First-principles data

According to r2SCAN meta-GGA, MgAl2 (I41/amd, no. 141) has a resistivity–mean free path product along the worst axis of 8.72 ×10⁻¹⁶ Ω m².
At the HSE06 hybrid DFT level, K2BiO3 (C2/m) shows a calculated SOC-corrected band gap of 0.00 eV.
At the r2SCAN+rVV10 with HSE06 band edges level, Fm-3m LaSe(100) on I-42d MgGeAs2(101), coincidence cell 3 (remark: this method failed a lab check: a barrier's change between two metals on one substrate) shows a Schottky barrier Φ_n of 0.339 eV and a Schottky barrier Φ_p of 1.17 eV.
According to r2SCAN meta-GGA, Ba2IrGe2 (C2/m, no. 12) has an elastic stiffness C46 of 3.2 GPa.
At the r2SCAN+rVV10 level, ZrTiS4 (P2/m, no. 10) shows an average on-site harmonic force constant for zirconium of 178 N/m, an average on-site harmonic force constant for titanium of 129 N/m and an average on-site harmonic force constant for sulfur of 129 N/m.
According to r2SCAN+rVV10, YInS3 (P21/m, no. 11) has an electron mass parallel to the b-axis of 0.37 m0, an effective mass of electrons at an angle of 19° to the crystallographic a axis of 0.91 m0 and an electron mass 19° off the ab-plane normal of 2.1 m0.
According to r2SCAN+rVV10, non-crystalline In0.85Mg0.15Ox (remark: a learned potential made the glass) has a density ρ of 6.42 g/cm3.
According to r2SCAN+rVV10, CdTcCl6 (P-31m, no. 162) has a hole effective mass in the ab plane of 4.5 m0 and an effective mass of holes in the c direction of 4.9 m0.
According to r2SCAN meta-GGA, Ga4Se2Te3S (P1, no. 1) (remark: doubtful) has an average electronic part of the relative permittivity of 7.683 and a directionally averaged long-wavelength refractive index of 2.772.
According to r2SCAN+U, V4OF11 (P1, no. 1) has a G-modulus of 40.3 GPa, a Young's modulus (Y) of 83.1 GPa, a lateral contraction ratio ν of 0.03, a density ρ of 3.56 g/cm3, a bulk modulus under hydrostatic loading of 23.7 GPa and a universal anisotropy of 3.6.
At the r2SCAN meta-GGA level, Sr2Au3Ga4Al (P-4m2, no. 115) shows a V_zz(Sr) of 2.94 ×10²¹ V/m², a Sr-site field-gradient asymmetry parameter of 0.12, an absolute value of the nuclear quadrupole coupling constant of strontium of 21.7 MHz, a position of the highest-frequency peak in the strontium NQR spectrum of 3.61 MHz, a V_zz(Al) of -1.72 ×10²¹ V/m² and an Al-site field-gradient asymmetry parameter of 0.00.
According to r2SCAN meta-GGA, Hf4GaAlC2 (P-6m2, no. 187) has an unscreened free-electron (Drude) plasma energy of 4.26 eV, a lowest principal unscreened plasma frequency of 2.14 eV, a first (lowest) plasmon energy of 17.76 eV, an absorptance averaged over the solar spectrum in the opaque limit of 49 %, a fraction of daylight transmitted by a 10-nm-thick film of 31 % and a width of the photon-energy range with hyperbolic dispersion of 0.00 eV.